Computed values

| crystal | space group | system | theory | remark | result |
|---|---|---|---|---|---|
| zinc blende indium nitride | - | oxygen dopant on a nitrogen site (O(N)) | HSE06 | further charges may be stable | (+/0) donor level above the valence band 0.47 eV; (+/0) donor level below the conduction band 0.00 eV |
| Ga4CuIr5 | #123 | - | r²SCAN | - | stiffness matrix element C11 362 GPa; stiffness matrix element C12 193 GPa; stiffness matrix element C13 188 GPa; stiffness matrix element C33 365 GPa; stiffness matrix element C44 91.9 GPa; stiffness matrix element C66 105 GPa |
| Al3In2N4As | #160 | - | HSE06 | - | electronic density of states near the Fermi level (within about 0.2 eV) 0.085 states/eV per atom |
| Ga5Al3Ca2 | #38 | +3% equibiaxial strain in (010) | PET-OMat-S (machine-learned potential) | - | strain-induced change in total energy 10.45 meV atom⁻¹; average in-plane stress (σ_xx + σ_yy)/2 (tensile > 0) 2.618 GPa |